Fm-3m Cu(111) on P42/m PdS(110)
functional: r2SCAN+rVV10 with HSE06 band edges
remark: this method failed a lab check: a barrier's change between two metals on one substrate
Schottky barrier height for electrons: -0.18 eV
Schottky barrier height for holes: 1.07 eV

cubic ScAl3(110)/chalcopyrite AgAlTe2(101) contact
functional: r2SCAN+rVV10 with HSE06 band edges
remark: this method failed a lab check: a barrier's change between two metals on one substrate
Schottky barrier height for electrons: 0.84 eV
Schottky barrier height for holes: 1.13 eV

tetragonal FeNi(001)/tetragonal ZnP2(001) contact
functional: r2SCAN+rVV10 with HSE06 band edges
remark: this method failed a lab check: a barrier's change between two metals on one substrate
Schottky barrier height for electrons: 0.86 eV
Schottky barrier height for holes: 1.26 eV

TiN(001) on In2O3(01−12) (corundum structure)
functional: r2SCAN+rVV10 with HSE06 band edges
Schottky barrier height for electrons: -0.78 eV